Simulation summary

rhombohedral Pb8InRb5 (R-3m) by r²SCAN → bulk modulus 15 GPa